DFT results

Ga2 Pd1 Pt1 Ti2 in P-6m2 by r2SCAN -> elastic constant (C11) 306 GPa, elastic constant (C12) 146 GPa, elastic constant (C13) 97.0 GPa, elastic constant (C33) 200 GPa, elastic constant (C44) 41.9 GPa
Sr0.5Pb0.5HfO3/BiScO3 on SrSn0.75Ti0.25O3(001) by a dielectric-dependent hybrid with spin–orbit coupling -> hole barrier from the first layer into the second 0.099 eV, computed first layer's gap 4.088 eV, computed second layer's gap 3.504 eV
Co1 Ir1 Ni1 in C2/m by r2SCAN -> nearest neighbours (Co–Co) 2.54 Å, nearest neighbours (Co–Ir) 2.56 Å, nearest neighbours (Co–Ni) 2.57 Å
Sc5Ga3 in I4/mcm by r2SCAN+rVV10 -> density 4.37 g/cm³, cohesive energy 4.37 eV/atom, states at Fermi level 0.736 per eV per atom